First-principles data

| formula | space group | functional | result |
|---|---|---|---|
| Ba2Au2AsP | P-6m2 | r2SCAN+rVV10 | ε2 at 3 eV excluding the intraband (Drude) term 8.8; ε2 at 5 eV excluding the intraband (Drude) term 7.7 |
| K6PtAs2 | R-3m | r2SCAN+rVV10 | ε2 at 3 eV excluding the intraband (Drude) term 5.1; ε2 at 5 eV excluding the intraband (Drude) term 4.9 |
| Ti2RuAl | P4/mmm | r2SCAN | ε2 at 0.5 eV excluding the intraband (Drude) term 46; ε2 at 0.75 eV excluding the intraband (Drude) term 41; ε2 at 1 eV excluding the intraband (Drude) term 32; ε2 at 1.25 eV excluding the intraband (Drude) term 32; ε2 at 1.5 eV excluding the intraband (Drude) term 32; ε2 at 2 eV excluding the intraband (Drude) term 26 |
| Ti5Fe4Ga | P4/mmm | r2SCAN | ε2 at 3 eV excluding the intraband (Drude) term 19; ε2 at 5 eV excluding the intraband (Drude) term 8.9 |
| Ca2NiAu | Amm2 | r2SCAN | ε2 at 3 eV excluding the intraband (Drude) term 8.3; ε2 at 5 eV excluding the intraband (Drude) term 3.2 |
| Pd5Al | P-62m | r2SCAN | ε2 at 3 eV excluding the intraband (Drude) term 11; ε2 at 5 eV excluding the intraband (Drude) term 5.5 |
| Li2As | P-62c | r2SCAN | ε2 at 3 eV excluding the intraband (Drude) term 5.4; ε2 at 5 eV excluding the intraband (Drude) term 13 |
| Ca5Ag4Ga | P4/mmm | r2SCAN | ε2 at 3 eV excluding the intraband (Drude) term 5.0; ε2 at 5 eV excluding the intraband (Drude) term 3.4 |
| ScPd6Cu | P4/mmm | r2SCAN | ε2 at 3 eV excluding the intraband (Drude) term 13; ε2 at 5 eV excluding the intraband (Drude) term 6.4 |
| Mg2Ru12P7 | P-6 | r2SCAN | ε2 at 3 eV excluding the intraband (Drude) term 18; ε2 at 5 eV excluding the intraband (Drude) term 11 |
| NiCu3 | Pnma | r2SCAN | ε2 at 3 eV excluding the intraband (Drude) term 9.6; ε2 at 5 eV excluding the intraband (Drude) term 5.0 |
| NaDyPd6O8 | Pm-3 | r2SCAN | ε2 at 0.5 eV excluding the intraband (Drude) term 15; ε2 at 0.75 eV excluding the intraband (Drude) term 7.1; ε2 at 1 eV excluding the intraband (Drude) term 6.9; ε2 at 1.25 eV excluding the intraband (Drude) term 14; ε2 at 1.5 eV excluding the intraband (Drude) term 11; ε2 at 2 eV excluding the intraband (Drude) term 11 |
| Mg5GaSn6 | Cmmm | r2SCAN | ε2 at 0.5 eV excluding the intraband (Drude) term 133; ε2 at 0.75 eV excluding the intraband (Drude) term 71; ε2 at 1 eV excluding the intraband (Drude) term 37; ε2 at 1.25 eV excluding the intraband (Drude) term 29; ε2 at 1.5 eV excluding the intraband (Drude) term 25; ε2 at 2 eV excluding the intraband (Drude) term 23 |
| PtAlO2 | P63/mmc | r2SCAN | ε2 at 3 eV excluding the intraband (Drude) term 5.2; ε2 at 5 eV excluding the intraband (Drude) term 1.3 |
| Pd6BP | R-3 | r2SCAN | ε2 at 0.5 eV excluding the intraband (Drude) term 78; ε2 at 0.75 eV excluding the intraband (Drude) term 49; ε2 at 1 eV excluding the intraband (Drude) term 33; ε2 at 1.25 eV excluding the intraband (Drude) term 22; ε2 at 1.5 eV excluding the intraband (Drude) term 22; ε2 at 2 eV excluding the intraband (Drude) term 16 |
| α-Mn-type Sc5Re24 | - | r2SCAN | ε2 at 0.5 eV excluding the intraband (Drude) term 80; ε2 at 0.75 eV excluding the intraband (Drude) term 54; ε2 at 1 eV excluding the intraband (Drude) term 53; ε2 at 1.25 eV excluding the intraband (Drude) term 34; ε2 at 1.5 eV excluding the intraband (Drude) term 34; ε2 at 2 eV excluding the intraband (Drude) term 35 |